Q: What does r²SCAN give for NbCo4Ni (F-43m)?
A: The stiffness matrix element C11 is 292 GPa, the stiffness matrix element C12 is 158 GPa and the stiffness matrix element C44 is 86.0 GPa.

Q: What does r2SCAN+U give for MnB2O4 (C2/c)?
A: The stiffness matrix element C44 is 131 GPa, the stiffness matrix element C55 is 74.6 GPa, the stiffness matrix element C66 is 25.3 GPa, the stiffness matrix element C15 is -18.6 GPa, the stiffness matrix element C25 is -32.9 GPa and the stiffness matrix element C35 is -62.6 GPa.

Task: estimate the r²SCAN result for BaGa4Sb2O12 (I4/m).
Answer: stiffness matrix element C16 -31.8 GPa

Q: What does r2SCAN+rVV10 give for Pd4BiSb12 (Im-3)?
A: The stiffness matrix element C11 is 136 GPa, the stiffness matrix element C12 is 56.7 GPa and the stiffness matrix element C44 is 21.3 GPa.

Task: estimate the r2SCAN+rVV10 result for Ba5SnTe6 (C2/m).
Answer: stiffness matrix element C44 28.8 GPa, stiffness matrix element C55 28.8 GPa, stiffness matrix element C66 19.9 GPa, stiffness matrix element C15 -12.6 GPa, stiffness matrix element C25 12.4 GPa and stiffness matrix element C35 -0.1 GPa

Task: estimate the r2SCAN+rVV10 result for MnC6N2H4Br2 (P2_1).
Answer: stiffness matrix element C46 -5.5 GPa

Task: estimate the r2SCAN+rVV10 result for TcCl4 (Pbca).
Answer: stiffness matrix element C11 53.4 GPa, stiffness matrix element C12 6.5 GPa, stiffness matrix element C13 9.8 GPa, stiffness matrix element C22 26.2 GPa, stiffness matrix element C23 5.3 GPa and stiffness matrix element C33 29.6 GPa

Task: estimate the r²SCAN result for BaAgCr2O8 (P-1).
Answer: stiffness matrix element C44 29.4 GPa, stiffness matrix element C55 19.8 GPa, stiffness matrix element C66 31.0 GPa, stiffness matrix element C14 6.3 GPa, stiffness matrix element C15 1.3 GPa and stiffness matrix element C16 5.5 GPa

Q: What does r2SCAN+U give for β-manganese pyrovanadate?
A: The stiffness matrix element C11 is 108 GPa, the stiffness matrix element C12 is 79.2 GPa, the stiffness matrix element C13 is 92.5 GPa, the stiffness matrix element C22 is 138 GPa, the stiffness matrix element C23 is 97.3 GPa and the stiffness matrix element C33 is 179 GPa.

Q: What does r²SCAN give for BaZn2Ti2O7 (Imm2)?
A: The stiffness matrix element C11 is 208 GPa, the stiffness matrix element C12 is 161 GPa, the stiffness matrix element C13 is 80.2 GPa, the stiffness matrix element C22 is 177 GPa, the stiffness matrix element C23 is 98.1 GPa and the stiffness matrix element C33 is 90.9 GPa.

Q: What does r2SCAN+rVV10 give for LaSe2F (Pm)?
A: The stiffness matrix element C46 is -0.6 GPa.

Task: estimate the r²SCAN result for Pd6CuGa (P4/mmm) (remark: elastically unstable).
Answer: stiffness matrix element C11 253 GPa, stiffness matrix element C12 118 GPa, stiffness matrix element C13 162 GPa, stiffness matrix element C33 159 GPa, stiffness matrix element C44 62.5 GPa and stiffness matrix element C66 -1.9 GPa

Q: What does r²SCAN give for α-yttrium pyrosilicate?
A: The stiffness matrix element C24 is -2.7 GPa, the stiffness matrix element C25 is 7.2 GPa, the stiffness matrix element C26 is 2.4 GPa, the stiffness matrix element C34 is -1.2 GPa, the stiffness matrix element C35 is 12.3 GPa and the stiffness matrix element C36 is 0.9 GPa.

Task: estimate the r2SCAN+rVV10 result for MnCr2Te6 (C2/m).
Answer: stiffness matrix element C46 9.4 GPa

Q: What does r²SCAN give for Mg2CoGe (P6_3/mmc)?
A: The stiffness matrix element C11 is 205 GPa, the stiffness matrix element C12 is 84.0 GPa, the stiffness matrix element C13 is 39.0 GPa, the stiffness matrix element C33 is 94.5 GPa and the stiffness matrix element C44 is 69.6 GPa.

Q: What does r²SCAN give for Li2Cu5Si4O14 (P-1)?
A: The stiffness matrix element C45 is 21.8 GPa, the stiffness matrix element C46 is 0.0 GPa and the stiffness matrix element C56 is 1.8 GPa.

Q: What does r²SCAN give for YScNi2B2C2 (P4mm)?
A: The stiffness matrix element C11 is 306 GPa, the stiffness matrix element C12 is 106 GPa, the stiffness matrix element C13 is 113 GPa, the stiffness matrix element C33 is 307 GPa, the stiffness matrix element C44 is 68.0 GPa and the stiffness matrix element C66 is 143 GPa.

Task: estimate the r2SCAN+rVV10 result for PtS2O6F2 (P-3).
Answer: stiffness matrix element C15 1.5 GPa

Task: estimate the r²SCAN result for Y3Cu2Ag4 (C2/m).
Answer: stiffness matrix element C46 0.1 GPa

Task: estimate the r2SCAN+rVV10 result for Pd2AuTe4 (C2/m).
Answer: stiffness matrix element C44 15.2 GPa, stiffness matrix element C55 15.0 GPa, stiffness matrix element C66 18.8 GPa, stiffness matrix element C15 -3.0 GPa, stiffness matrix element C25 -2.7 GPa and stiffness matrix element C35 -8.6 GPa

Q: What does r²SCAN give for Ag8Al2Sn (C2/m)?
A: The stiffness matrix element C44 is 43.2 GPa, the stiffness matrix element C55 is 13.9 GPa, the stiffness matrix element C66 is 45.3 GPa, the stiffness matrix element C15 is -15.3 GPa, the stiffness matrix element C25 is 3.8 GPa and the stiffness matrix element C35 is 10.3 GPa.

Q: What does r²SCAN give for Ba8IrAu2 (C2/m)?
A: The stiffness matrix element C46 is 0.4 GPa.

Q: What does r2SCAN+rVV10 give for C16H20N10O8Zn (P-1)?
A: The stiffness matrix element C24 is -6.9 GPa, the stiffness matrix element C25 is -1.3 GPa, the stiffness matrix element C26 is -1.5 GPa, the stiffness matrix element C34 is -3.2 GPa, the stiffness matrix element C35 is -6.0 GPa and the stiffness matrix element C36 is -2.6 GPa.

Task: estimate the r²SCAN result for CaCoZn (Cm).
Answer: stiffness matrix element C44 57.5 GPa, stiffness matrix element C55 21.8 GPa, stiffness matrix element C66 20.6 GPa, stiffness matrix element C15 -1.8 GPa, stiffness matrix element C25 7.5 GPa and stiffness matrix element C35 3.4 GPa

Task: estimate the r2SCAN+U result for Ba3Mn2O6 (I4/mmm).
Answer: stiffness matrix element C11 157 GPa, stiffness matrix element C12 91.7 GPa, stiffness matrix element C13 68.2 GPa, stiffness matrix element C33 167 GPa, stiffness matrix element C44 48.3 GPa and stiffness matrix element C66 92.1 GPa

Q: What does r²SCAN give for CdZn3S4 (P-43m)?
A: The stiffness matrix element C11 is 96.8 GPa, the stiffness matrix element C12 is 61.8 GPa and the stiffness matrix element C44 is 40.4 GPa.

Task: estimate the r²SCAN result for FeTi5N6 (C2/m).
Answer: stiffness matrix element C44 188 GPa, stiffness matrix element C55 190 GPa, stiffness matrix element C66 179 GPa, stiffness matrix element C15 -14.7 GPa, stiffness matrix element C25 17.8 GPa and stiffness matrix element C35 1.9 GPa

Task: estimate the r2SCAN+rVV10 result for Tl6SI4 (P4/mnc).
Answer: stiffness matrix element C11 27.0 GPa, stiffness matrix element C12 9.8 GPa, stiffness matrix element C13 9.1 GPa, stiffness matrix element C33 31.7 GPa, stiffness matrix element C44 11.1 GPa and stiffness matrix element C66 12.1 GPa

Task: estimate the r²SCAN result for Ni4ZnAl (C2/m).
Answer: stiffness matrix element C11 320 GPa, stiffness matrix element C12 106 GPa, stiffness matrix element C13 145 GPa, stiffness matrix element C22 302 GPa, stiffness matrix element C23 147 GPa and stiffness matrix element C33 272 GPa

Task: estimate the r²SCAN result for SrMg4Pt (Pmma).
Answer: stiffness matrix element C11 59.2 GPa, stiffness matrix element C12 34.7 GPa, stiffness matrix element C13 26.4 GPa, stiffness matrix element C22 68.1 GPa, stiffness matrix element C23 29.9 GPa and stiffness matrix element C33 58.2 GPa

Task: estimate the r²SCAN result for MgGeP (P-3m1).
Answer: stiffness matrix element C11 106 GPa, stiffness matrix element C12 53.7 GPa, stiffness matrix element C13 17.8 GPa, stiffness matrix element C33 152 GPa, stiffness matrix element C44 23.8 GPa and stiffness matrix element C14 -0.6 GPa

Q: What does r2SCAN+rVV10 give for La4ZrAs5 (I4)?
A: The stiffness matrix element C11 is 174 GPa, the stiffness matrix element C12 is 43.5 GPa, the stiffness matrix element C13 is 24.8 GPa, the stiffness matrix element C33 is 164 GPa, the stiffness matrix element C44 is 33.4 GPa and the stiffness matrix element C66 is 51.8 GPa.